Simulation summary

Task: estimate the r2SCAN result for CaGeO₃ (C2/c, monoclinic).
Answer: cell volume 535.8 Å³ and number of atoms in the cell 40

Q: What does AM05 give for CaLaCd₂Si₂ (Imm2, orthorhombic) (remark: doubtful: it relaxed to a cell whose proportions differ from the given one's by over 8%)?
A: The unit-cell volume is 554.9 Å³ and the number of formula units Z is 4.

Task: estimate the rMS-RPBEl result for Ba₄Te₃Se (Pm3̄m, cubic).
Answer: cell volume V 348.4 Å³ and number of formula units Z 1

Task: estimate the GAM result for InAl₃P₄ (Cm, monoclinic).
Answer: cell volume V (16 atoms) 347.7 Å³ and volume per atom 21.73 Å³

Task: estimate the CHGNet 0.3.0 (machine-learned potential) result for Sr3CoIrO6 (R-3c).
Answer: volume of the unit cell (hexagonal axes, 66 atoms) 917.9 Å³

Q: What does PBE give for ScInO3 (R-3c)?
A: The volume of the conventional unit cell (hexagonal axes) is 380.6 Å³ and the number of atoms in the cell is 30.

Task: estimate the MACE-MPA-0 (machine-learned potential) result for ScTaO4 (P21).
Answer: volume of the unit cell (Z = 2) 134.4 Å³

Q: What does r2SCAN give for NaLi2Lu3Rh3Sb3 (Imm2)?
A: The cell volume V (Z = 2) is 430.1 Å³ and the volume per atom is 17.92 Å³.

Q: What does rev-vdW-DF2 give for Ti₂VSSe₅ (P3m1, trigonal)?
A: The cell volume V (9 atoms) is 183.9 Å³.

Q: What does PBEsol give for NaAlTe₂ (I4/mcm, tetragonal)?
A: The unit-cell volume (16 atoms) is 445.6 Å³.

Q: What does r2SCAN+rVV10 give for Cs₂UTe₄ (I4/mmm, tetragonal)?
A: The volume of the conventional unit cell (14 atoms) is 650.3 Å³.

Q: What does PET-OMAD-S (machine-learned potential) give for δ′-Ti₂N?
A: The volume of the conventional unit cell is 147.9 Å³ and the number of formula units Z is 4.

Task: estimate the LDA result for PbZrBr₆ (P312, trigonal).
Answer: unit cell volume 254.3 Å³ and number of atoms in the cell 8

Task: estimate the HSE06 result for ZnSc₂GeN₄ (I4̄2m, tetragonal).
Answer: volume of the conventional unit cell (Z = 2) 207.6 Å³ and volume per atom 12.98 Å³

Q: What does r2SCAN give for ZnCoSe₂ (R3m, rhombohedral)?
A: The volume of the conventional unit cell (hexagonal axes) is 264.5 Å³ and the number of formula units Z is 3.

Q: What does SevenNet-l3i5 (machine-learned potential) give for NiAs-type MgTe (P6₃/mmc, hexagonal)?
A: The cell volume V is 107.0 Å³ and the number of atoms in the cell is 4.